Q: What does r²SCAN give for Hf4In2CP (space group P-3m1, trigonal)?
A: The energy above the ground-state hull is 50 meV atom⁻¹, the cohesive energy per atom is 5.96 eV per atom, the N(EF) is 0.38 per eV per atom, the band-structure Sommerfeld coefficient γ_band is 7.12 mJ/(mol K²), the volumetric mass density is 10.77 g/cm^3 and the SOC-corrected formation energy is -0.805 eV per atom.